With HSE06+D3, we obtain for bismuth tellurium chloride (P6$_{3}$mc, No. 186) a volume of the unit cell (6 atoms) of 187.0 Å³.